Calculated properties

Compound & Symmetry & System & Method & Result \\
\hline
Mg₁₄NiMnO₁₆ & Pmmm, no. 47 & at a temperature of 600 K & r2SCAN+U & phonon thermal conductivity along the a axis 14 W/m·K; b-direction phonon thermal conductivity k_ph 15 W/m·K; lattice thermal conductivity along the c axis 13 W/m·K \\
CrBON & Pmc2₁, no. 26 & at a temperature of 300 K & r2SCAN & phononic part of the thermal conductivity 24 W/m·K; lattice thermal conductivity without isotope scattering 25 W/m·K; κ_lat (grain size 100 nm) 18 W/m·K; lattice thermal diffusivity 8.3 mm²/s; constant-volume volumetric heat capacity ρc_v 2.95 MJ/(m³ K); heat-capacity-weighted anharmonic linewidth (% of frequency) 1.4 \\